DFT results

[rigid-ion Morse (force field)] anatase-type ZrO2 [I41/amd]: cell volume (12 atoms) = 171.0 Å³, volume per atom = 14.25 Å³